Computed values

[r2SCAN+rVV10] HfTeSe (C2/m, no. 12): volume per atom = 28.3 Å³ per atom
[DFT-r2SCAN] MoGeSi (I4mm, no. 107): crystallographic density Dx = 7.67 g cm⁻³, formation energy ΔEcp relative to the most competing phases = 58 meV/atom, cohesive energy = 4.98 eV atom⁻¹, electronic DOS g(EF) = 0.07 per eV per atom
[DFT-PBEsol] HfTa3Al2C2 (P3m1, no. 156): elastic tensor component C33 = 322.7 GPa, elastic tensor component C44 = 149.4 GPa, polycrystalline Poisson's ratio ν (Hill average) = 0.225, polycrystalline longitudinal sound velocity = 5.636 km/s, vt (polycrystal) = 3.358 km/s, Debye temperature ΘD from the average sound velocity = 453.3 K
[HSEsol] KMgAlSb2 (I-4m2, no. 119): theoretical energy band gap = 1.04 eV